DFT results

Compound; Space group; Method; Result
triclinic CuMg2(PO4)2; #2; r2SCAN; "bulk over shear modulus 1.84; longitudinal sound speed 6.75 km/s; transverse sound speed 3.79 km/s; mean sound speed 4.21 km/s; Debye temperature 563 K; minimum lattice thermal conductivity 1.6 W/(m K)"
monoclinic SrCa3Cu2O6; #8; HSE06; calculated least direct gap 3.43 eV
rhombohedral BaMn(CO3)2; #148; HSE06; sizes of the largest moments within atomic spheres (Mn) 4.29 μB
orthorhombic Nb6Cr5Al; #71; r2SCAN; hydrostatic bulk modulus 160 GPa